First-principles data

We ran r²SCAN+rVV10 on the (111) face of CsRb(SH)(SeH) [Pm, no. 6] and found that its γ_surf is 0.19 J/m2.
When La2Ni2Zn3Al [Cm] is calculated with DFT-r2SCAN, the shear modulus G is 33.0 GPa, the elastic modulus is 86.8 GPa, the Poisson's ratio is 0.31, the mass density is 6.90 g/cc, the modulus of hydrostatic compression is 75.3 GPa and the A^U is 1.1.
When paracostibite (CoSbS) is calculated with r²SCAN+SOC (remark: The undoped crystal's own electrons and holes change the coefficient by 10 μV/K or more up to 10¹⁹ per cm³ at 600 K and up to 10²⁰ at 900 K, and the second set's often at heavier doping and lower temperature too. Those values, of which some even have their sign reversed, hang on the gap, and on giving electrons and holes the same relaxation time. r2SCAN usually makes a gap too narrow. HSE06 gives these bands a gap of 1.32 eV), the undoped a-axis Seebeck coefficient at 300 K is -89 μV/K, the undoped a-axis Seebeck coefficient at 600 K is -158 μV/K, the undoped a-axis Seebeck coefficient at 900 K is -145 μV/K, the Seebeck tensor component S_bb at 300 K without doping is -385 μV/K, the Seebeck tensor component S_bb at 600 K without doping is -85 μV/K and the Seebeck tensor component S_bb at 900 K without doping is -41 μV/K.
We ran HSE06+SOC on p-type transport in Mg₆ZrS₈ (magnesium zirconium sulfide) [Fm-3m, no. 225] and found that its maximum power factor per unit relaxation time (PF/τ) at 300 K is 16 ×10¹⁰ W/(m K² s), its maximum power factor per unit relaxation time (PF/τ) at 600 K is 45 ×10¹⁰ W/(m K² s) and its maximum power factor per unit relaxation time (PF/τ) at 900 K is 65 ×10¹⁰ W/(m K² s).
We ran DFT-r2SCAN on intermetallic LaAg₄Al₂ [I4/mmm, no. 139] and found that its volume per atom is 19.3 Å^3/atom.
We ran DFT (LDA) on In₂SnF₄ (indium tin fluoride) [I4/mmm, no. 139] (remark: doubtful: the gap is so narrow that the bands may be inverted) and found that its hole eff. mass (directional harmonic avg.) is 1.105 mₑ.
When K₃MnCrO₈ (potassium manganese chromium oxide) [R3m, no. 160] is calculated with DFT-r2SCAN, the r.m.s. amplitude of thermal vibration of O along the c-axis at T = 298 K is 0.159 Å and the rms thermal displacement of O atoms normal to the c axis at 298 K is 0.174 Å.
We ran r²SCAN+rVV10 on Nb₂IrTe₆ (niobium iridium telluride) [C2/m, no. 12] and found that its mean imaginary part of the interband dielectric function from 800 to 2500 nm is 23.